Simulation summary

Calculations on Hf7Pt8AlGe8 (space group F-43m) with r²SCAN yield a total spin moment of 0.00 μB/formula unit.
With r²SCAN+D3, we obtain for MnGeAs2 (space group I-42d) (remark: in its own antiferromagnetic order) a net magnetic moment of 0.00 μB per formula unit.
Calculations on Sc3Ga5O12 (space group Pm) with r²SCAN yield a magnetic moment of 0.00 μB per formula unit.
Calculations on Ag5Bi2F12 (space group C2/m) with r²SCAN yield a magnetic moment of 1.00 μB per formula unit.
With r²SCAN, we obtain for SrMnSi (space group P4/nmm) a net moment per formula unit of 0.00 μB.
With r²SCAN, we obtain for Ca2LaMg2Ge2O8(AsO4) (space group I41/acd) a net magnetic moment per f.u. of 0.00 Bohr magnetons.
With r²SCAN+rVV10, we obtain for OsBi4Br2 (space group C2/m) a magnetic moment of 0.00 μB per formula unit.
Calculations on Tb5O4I3Cl4 (space group P3) with r²SCAN+rVV10 (remark: 4f moments left out) yield a total magnetic moment of 0.00 μB per formula unit.